formula	symmetry	theory	lattice vibrational entropy at 50 K [J/(mol K)]	lattice vibrational entropy at 100 K [J/(mol K)]	lattice vibrational entropy at 200 K [J/(mol K)]	lattice vibrational entropy at 298 K [J/(mol K)]	lattice vibrational entropy at 600 K [J/(mol K)]	lattice vibrational entropy at 1000 K [J/(mol K)]
Ga2SeS2	Cc	r2SCAN	18.0	53.0	112.5	155.5	238.5	301.0
Tl4HgBr6	P4/mnc	r²SCAN+rVV10	180	339	519	627	817	957
La2Mn2O3Se2	I4/mmm	r2SCAN	31.5	97.2	204.3	280.8	429.3	541.8
YAg(CO3)2	C2/c	r2SCAN	25	71	150	209	339	451